DFT results

BaCa2RhIn [P4/mmm] was studied in r2SCAN, where its colour CIELAB (L*) equals 72, its colour CIELAB (a*) equals 1, its colour CIELAB (b*) equals 5 and its colour CIELAB (C*) equals 5.
Within r2SCAN, MgTe2O5 [Pbcn] (at 300 K) is found to have a frequency below which heat is carried (50%) of 44 cm-1 and a frequency below which heat is carried (90%) of 179 cm-1.
Within GW (G0W0 from PBE), WMoSSe3 [Pm] (+1.6% uniaxial strain along [010]) is found to have a theoretical band gap of 1.22 eV.
CaPtZn [Cmcm] was studied in r2SCAN, where its energy of formation equals -0.81 eV per atom.
BaSnTe2F [P4/nmm] was studied in r²SCAN+rVV10, where its mean Bader charge (Ba) equals 1.55 e, its mean Bader charge (Sn) equals 0.76 e, its mean Bader charge (Te) equals -0.73 e and its mean Bader charge (F) equals -0.86 e.
Within r²SCAN+SOC, WCr2Rh9 [R3m] is found to have a magnetic anisotropy constant of -0.38 MJ/m³ and a magnetic anisotropy energy of -0.20 meV per magnetic atom.
Within r²SCAN+rVV10 with HSE06 band edges, a Mg atom occupying an Y lattice site in CsYCdSe3 [Cmcm] is found to have a transition level above valence band (0/-1) of 0.84 eV and a transition level below conduction band (0/-1) of 2.30 eV.
Within PBEsol, Al2Cu2S2TeSe [Cm] is found to have a volume of 19.1 Å³ per atom.
Within r²SCAN+rVV10, BaBiSb [P21/m] is found to have a bulk modulus of 32 GPa.
Within r2SCAN, CdSbAsO6 [P-31c] is found to have a field gradient Vzz (As) of 1.64 ×10²¹ V/m², a field gradient's asymmetry (As) of 0.00, a quadrupole coupling size (As) of 12.4 MHz, a highest NQR line (As) of 6.18 MHz, a field gradient Vzz (O) of -11.6 ×10²¹ V/m² and a field gradient's asymmetry (O) of 0.65.
PbSn2O5 [Pbam] was studied in r2SCAN, where its volume equals 14.2 Å³ per atom.
La2CoZnN [P4/mmm] was studied in r²SCAN+SOC, where its orbital moments (spins along c, Co) equals 0.079 μB, its orbital moments (spins along c, N) equals -0.002 μB, its orbital moments (spins along a, Co) equals 0.062 μB and its orbital moments (spins along a, N) equals 0.002 μB.
Within r²SCAN+rVV10 with HSE06 band edges, antisite B on the As sublattice in K3BAs2 [C2/c] is found to have a unpaired electrons (charge 0) of 2 and a unpaired electrons (charge -1) of 1.
Na2Cr2USe6 [C2/m] was studied in r2SCAN, where its nearest neighbours (Cr–Se) equals 2.57 Å, its nearest neighbours (U–Se) equals 2.80 Å and its nearest neighbours (Na–Se) equals 2.93 Å.
Within r2SCAN, TaPt6Al [P4/mmm] is found to have a states at Fermi level with spin-orbit coupling of 0.16 per eV per atom and a cohesive energy with spin-orbit coupling of 5.99 eV/atom.
CoIn8 [P-62m] was studied in PBEsol, where its density of states within about 0.2 eV of the Fermi level equals 0.438 states/eV per atom.
Within LDA, GaVO4 (gallium orthovanadate) [I-4] is found to have a volume of 19.8 Å³ per atom.
Sc7Ir2Te2 [Imm2] was studied in r2SCAN, where its elastic constant (C44) equals 27.7 GPa, its elastic constant (C55) equals 44.5 GPa and its elastic constant (C66) equals 54.2 GPa.
Within r2SCAN, MgZrIn2 [I4/mmm] is found to have an absorption of a small sphere in water (400 to 700 nm) of 12 μm²/μm³ and an absorption of a small sphere in water (700 to 1350 nm) of 5.4 μm²/μm³.
Within HSE06+D3, a two-dimensional crystal of Y2CBr2 [R-3m] (3 layers) is found to have a cleavage energy of 0.19 J/m².
Mn2CrAl [P4/mmm] was studied in r²SCAN+SOC, where its magnetic anisotropy constant equals 0.052 MJ/m³, its magnetic anisotropy energy equals 0.0062 meV per magnetic atom, its magnetic anisotropy field equals 0.16 T, its magnetic hardness parameter equals 0.30, its bound on the energy product equals 85 kJ/m³ and its spin magnetisation equals 0.84 T.
Within r2SCAN, CuHg2GaSe4 [I-4] is found to have a lowest optical phonon at the zone centre (negative if imaginary) of 28.71 cm⁻¹.
An interstitial H atom in BaGeTeO6 [P-6c2] (in the growth that favours it most) was studied in r²SCAN with HSE06 band edges (remark: further charges may be stable), where its formation energy with Fermi level at valence band top (charge +1) equals -2.00 eV, its formation energy with Fermi level at valence band top (charge 0) equals 2.10 eV and its formation energy with Fermi level at valence band top (charge -1) equals 6.06 eV.
Zn4Al [R-3m] was studied in PBEsol (remark: without LO-TO splitting), where its top optical phonon equals 266 cm⁻¹.
Within r2SCAN, the (101) surface of Er3NiSn2 [Pnma] is found to have an adsorption energy of whole CO2 in r2SCAN of -3.81 eV.
Cd7STe6 [I-4m2] was studied in PET-OMat-S (machine-learned potential), where its lowest optical phonon at the zone centre (negative if imaginary) equals 24.49 cm⁻¹.
Within r2SCAN, SrHfSnS5 [C2/m] is found to have a volume of 23.3 Å³ per atom.
Fe2UO6 (11-20) [P-31m] was studied in r2SCAN, where its surface ionization energy equals 6.32 eV.
Within r2SCAN, Pd5Cu2Al [Pbam] is found to have a quadrupole coupling size (Al) of 4.49 MHz and a highest NQR line (Al) of 1.29 MHz.
Li2ZnSiSe4 [Pc] was studied in r²SCAN shifted to the HSE06 gap, where its refractive index at long wavelengths equals 2.26, its electronic permittivity equals 5.09, its refractive index at 589 nm equals 2.36, its birefringence at long wavelengths equals 0.021, its birefringence at 589 nm equals 0.027 and its Abbe number equals 17.
Within r²SCAN with HSE06 band edges, a Nb atom occupying a Mo lattice site in LiTlNd2Mo4O16 [C2/c] (site 8f at 0.02 0.06 0.09) (remark: further charges may be stable) is found to have a unpaired electrons (charge 0) of 1 and a unpaired electrons (charge -1) of 0.00.
AgGe2SbTe4 [R-3m] was studied in r2SCAN, where its shear modulus equals 13 GPa and its Young's modulus equals 35 GPa.